First-principles data

At the LDA level, tetragonal CuGa3As2Se2 [P-4m2] shows a shear modulus (Hill average) of 36.88 GPa, a Young's modulus (Hill average) of 94.80 GPa, an elastic constant C11 of 129.5 GPa, an elastic constant C12 of 34.33 GPa, an elastic constant C13 of 57.05 GPa and an elastic constant C33 of 106.7 GPa.
According to OFR2, a mercury-for-silver substitution (Hg_{Ag}) (next to 10 Ag and 2 Al) in monoclinic Ag2Al [P2/m] (1 in 16) (remark: doubtful: it includes the strain energy of another functional's geometry) has a substitution energy of 0.39 eV.
At the PBEsol level, tetragonal BaNiSi2O6 [I4/mmm] shows an energy of formation of -2.53 eV/atom.
At the vdW-DF-cx level, a titanium-for-zirconium substitution (Ti_{Zr}) in trigonal Zr2C [P-3m1] (25% Ti) shows a density of states within about 0.4 eV of the Fermi level of 0.867 states/eV per atom.
According to r2SCAN, triclinic Zn6S2TeSe3 [P1] (-0.75% uniaxial strain along [001]) has a lowest optical phonon at the zone centre (negative if imaginary) of 56.90 cm⁻¹, a mean electronic relative permittivity of 6.370 and a long-wavelength refractive index (mean over directions) of 2.524.
At the isotropic Eliashberg theory in r²SCAN level, tetragonal Zr3Zn [P4/nmm] (spin-orbit: if heavy) shows a superconducting temperature by isotropic Eliashberg theory of 4.5 K.
At the r2SCAN level, 9R-BaRuO3 shows a lowest optical phonon at the zone centre (negative if imaginary) of 70.21 cm⁻¹.
According to a fit to the RPA's screening (on r²SCAN's bands), AlAsO4 [P6222] has an inverse range of the screening of 1.29 Å⁻¹.